orthorhombic CrRhP in Pnma, #62 by r2SCAN -> ρλ along the worst axis 239 ×10⁻¹⁶ Ω m²
tetragonal Pt₉GaAl₂ in P4/mmm, #123 by r2SCAN -> ρλ along the worst axis 13.4 ×10⁻¹⁶ Ω m²